Computed values

Q: What does r2SCAN give for BeCu2GeSe4 in I-42m?
A: The V/N is 20.3 Å³/atom.